Compound	System	Functional	SCPH vibrational entropy S_vib at 300 K (r2SCAN-corrected potential) [J/(mol K)]	Dynamical stabilization temperature (SCPH, r2SCAN-corrected potential) [K]	σ^A (300 K, SCPH, r2SCAN-corrected MLIP, no zero-point motion)
skutterudite Sn3Ir2Se3	temperature: 300	self-consistent phonons (a learned potential corrected by r2SCAN, on DFT's structure as the potential relaxed it when warm)	279.2	0.0	0.15